an independent-particle absorption spectrum (r²SCAN, shifted to HSE06's gap) predicts that Tl2TiO5 (space group Pnma) (gap: HSE06, wavelength: 589, thickness: 500) has a computed energy of the absorption threshold above the fundamental gap of 0.37 eV, a refractive index at a wavelength of 589 nm of 2.56 and a Δn at 589 nm of 0.048. an independent-particle absorption spectrum (r²SCAN, shifted to HSE06's gap) predicts that Cd2Al2O5 (cadmium aluminum oxide) (space group Cc, no. 9) (gap: HSE06, wavelength: 589, thickness: 500) has a computed energy of the absorption threshold above the fundamental gap of 0.65 eV, a refractive index at a wavelength of 589 nm of 1.93 and a Δn at 589 nm of 0.006. an independent-particle absorption spectrum (r²SCAN+U, shifted to HSE06's gap) gives Gd3CuO6 (gadolinium copper oxide) (space group P-1, no. 2) (gap: HSE06, wavelength: 589, thickness: 30) a computed energy of the absorption threshold above the fundamental gap of 0.36 eV, a refractive index at a wavelength of 589 nm of 2.48 and a Δn at 589 nm of 0.655. an independent-particle absorption spectrum (r²SCAN, shifted to HSE06's gap) gives Tl4ZnNb2O8 (thallium zinc niobium oxide) (space group C2/m, no. 12) a computed energy of the absorption threshold above the fundamental gap of 0.33 eV, a Δn at 589 nm of 0.027 and a refractive index at a wavelength of 589 nm of 2.21.